Calculated properties

Formula	Symmetry	System	Functional	Remark	Result
PbAmI4	C2/m	-	r²SCAN+rVV10	-	mean Bader charge on lead atoms 0.99 e; mean Bader charge on americium atoms 1.40 e; mean Bader charge on iodine atoms -0.60 e
rhombohedral Ni₃S₂(101̄1) grown on β-DyH₂(110)	-	-	r²SCAN+rVV10	-	ideal work of separation 1.72 J/m2; shortest nearest-neighbour distance across the interface 1.66 Å; work function difference (Ni₃S₂ minus DyH₂) 2.95 eV
Sr2MgAsP	Cmc21	-	r²SCAN+rVV10	-	shear modulus 29.0 GPa; E-modulus 71.8 GPa; Poisson ratio (ν) 0.24; D_calc 3.69 g cm⁻³; inverse volume compressibility 44.9 GPa; universal elastic anisotropy index 0.52
La3RuBi	Pnma	-	r²SCAN+rVV10	-	unsigned quadrupole coupling constant (QCC) of Bi 38.3 MHz; max. NQR freq. (Bi) 6.08 MHz
Mo1 Ta2 W1	F4̄3m	-	TPSS	-	computed band gap 0.00 eV
Rh2ZnIn2	Immm	-	r2SCAN	-	mean Bader basin volume V_Bader of Rh 19.1 Å³; mean Bader basin volume V_Bader of Zn 13.0 Å³; mean Bader basin volume V_Bader of In 17.5 Å³
Ca4PdN2	Cmcm	N vacancy	r²SCAN with HSE06 band edges	further charges may be stable	unpaired electron count at charge +2 1; unpaired electron count at charge +1 0.00
Ge1 Mg1 Pt5	P4/mmm	-	r2SCAN	-	unscreened Drude plasma frequency ħω_p 5.23 eV; unscreened plasma energy (minimum over polarisation directions) 5.00 eV; negative of the ratio of the real to the imaginary part of the permittivity at 633 nm 0.11; solar absorptance at zero transmittance 36 %; visible light transmittance of a 10 nm film 15 %; ⟨ε2^inter⟩ (800–2500 nm) 34
(100) CaFe2O4-type CaGa₂O₄ surface	-	terminated by Ca over O, from the bulk band edges	HSE06	-	CBM depth below vacuum 0.94 eV
Li2CdSiS4	Pmn21	Li vacancy, in the growth that favours it most	r²SCAN with HSE06 band edges	further charges may be stable	defect formation energy at mid-gap 0.35 eV
Ga1 Pb2 Sb1 Se5	Pnma	-	r2SCAN	-	computed smallest direct band-gap energy Eg,dir 1.69 eV
Ca5Mg2In	Pbam	-	r2SCAN	-	mean Bader basin volume V_Bader of Ca 19.4 Å³; mean Bader basin volume V_Bader of Mg 54.2 Å³; mean Bader basin volume V_Bader of In 61.1 Å³
Co1 Ge1 Te3	R3̄	-	r²SCAN+rVV10	-	Co root mean square displacement (1D RMSD) at 298 K 0.099 Å; Ge root mean square displacement (1D RMSD) at 298 K 0.124 Å; Te root mean square displacement (1D RMSD) at 298 K 0.105 Å
(001) Cs1 Cu1 La2 Se4 surface	Cmcm	terminated by CsCuSe over Se, from the bulk band edges	r²SCAN+rVV10	-	surface ionization energy 4.13 eV
Au2 La1 O4	I4₁/a	-	r2SCAN	-	spacing between the uppermost valence band and the next one of like spin 1.13 eV
Ca1 La2 O6 Pt1	P2₁/c	temperature: 300 K	r2SCAN	-	phonon thermal conductivity along the a axis 3.5 W/mK; κ_lat (b axis) 3.3 W/mK; κL,c 3.4 W/mK
In3 Mg3 Pd2 Rh1	P6̄2m	-	r2SCAN	-	electric field gradient Vzz at In -10.6 ×10²¹ V/m²; electric field gradient asymmetry η at the indium nucleus 0.40; unsigned quadrupole coupling constant (QCC) of In 198 MHz; max. NQR freq. (In) 32.5 MHz
(100) Bi14 Mo5 O36 surface	C2	terminated by BiO over O, from the bulk band edges	HSE06	-	CBM depth below vacuum 3.13 eV
BaSrAg2Te2F2	P4mm	F vacancy	r²SCAN with HSE06 band edges	-	no-phonon line energy for hole trapping by the defect in charge state 0 1.48 eV; dFC (hole capture, initial charge state 0) 0.47 eV; avg. phonon energy (h⁺ capture at q = 0) 19 meV; Huang–Rhys factor (lower bound) for hole capture in the 0 charge state 24.8; classical NMP hole-capture barrier (initial charge state 0) 0.54 eV; luminescence peak if a centre of charge 0 captures a hole radiatively 1.01 eV
B6 O12 S1 Zn4	I4̄3m	holes	r²SCAN + spin-orbit coupling	The holes are so heavy that they may hop rather than move in bands, which the calculation assumes	thermopower S with 1e+18 carriers/cm³ at 300 K 837 uV/K; thermopower S with 1e+19 carriers/cm³ at 300 K 639 uV/K; thermopower S with 1e+20 carriers/cm³ at 300 K 441 uV/K; thermopower S with 1e+21 carriers/cm³ at 300 K 243 uV/K
(110) Ir1 O6 Pt1 Sr2 surface	C2/m	terminated by a half-occupied layer of Pt over O, from the bulk band edges	r2SCAN	-	CBM depth below vacuum 4.00 eV
Br5 Ca1 Hg1 Rb1	C2/c	-	r²SCAN+rVV10	-	unsigned quadrupole coupling constant (QCC) of Ca 2.20 MHz; max. NQR freq. (Ca) 0.471 MHz
Hf3Fe2Zn3	P-62m	-	r2SCAN	-	magnetic transition temperature (MFA) 1040 K; Weiss temperature 1040 K; magnon bandwidth W 601 meV
As2 Fe2 K1	I4/mmm	-	r2SCAN	-	magnetic moment 0.00 Bohr magnetons per atom